Simulation summary

rhombohedral Tl4LaY3Te8 (space group R-3m)
functional: r²SCAN+rVV10
formation energy: -1.26 eV per atom

tetragonal YTi2Fe3 (space group P4/mmm)
functional: PET-OMat-S (machine-learned potential)
lowest optical phonon at the zone centre (negative if imaginary): 80.57 cm⁻¹

monoclinic boron carbide (space group Cm)
functional: r²SCAN+rVV10
formation energy: -0.13 eV per atom
observed: B4C (R-3m): formation enthalpy -71 kJ/mol (298 K)

Sr3Te2S (space group P-3m1)
functional: r²SCAN + spin-orbit coupling
undoped conductivity over relaxation time (a, 900 K): 0.00011 ×10¹⁸ per Ω m s
undoped conductivity over relaxation time (c, 900 K): 7.2e-05 ×10¹⁸ per Ω m s

trigonal Ba3Fe2NbO9 (space group P-3m1)
functional: r²SCAN+U
rms displacement along one axis at 298 K (Ba): 0.070 Å
rms displacement along one axis at 298 K (Fe): 0.064 Å
rms displacement along one axis at 298 K (Nb): 0.054 Å
rms displacement along one axis at 298 K (O): 0.083 Å

tetragonal ordered IrIn0.5Ga0.5 (space group P4/mmm)
functional: MACE-MPA-0 (machine-learned potential)
remark: without LO-TO splitting
highest zone-center phonon frequency: 204 cm⁻¹

monoclinic KAgB2O4 (space group Cm)
functional: LDA
mean electron effective mass: 0.79 electron masses

tetragonal NaPb2LaS4 (space group I4/mmm)
functional: r²SCAN+rVV10
mean Bader basin volume (Na): 9.6 Å³
mean Bader basin volume (Pb): 24.0 Å³
mean Bader basin volume (La): 21.5 Å³
mean Bader basin volume (S): 31.3 Å³